Calculated properties

Calculations on the orthorhombic Au4Sr3Si4 (010) surface in Immm (Au4Sr3Si4-terminated, with Au4Sr3Si4 beneath) with DFT (r2SCAN) yield a tensile surface stress averaged over directions of 0.7 N/m.
Calculations on the (100) surface of LaRhSi3 in I4mm (ending in LaRhSi3 over LaRhSi3) with DFT (r2SCAN) yield a tensile surface stress averaged over directions of 2.2 N/m.
With DFT (r2SCAN), we obtain for the (100) face of orthorhombic lanthanum cobaltite (LaCoO3) in Pnma (O-terminated, with LaCoO beneath) a tensile surface stress averaged over directions of 0.7 N/m.
Calculations on the (10-10) surface of Nd2Zn6Ge3 in P-62m (ending in Ge over Nd) with DFT (r2SCAN) yield a tensile surface stress averaged over directions of 0.0 N/m.